{"formula": "TaVMoC2", "sg": "R3m", "case": "(11-20) surface, 4.5 Å film", "xc": "r2SCAN+SOC", "WF [eV]": 3.79}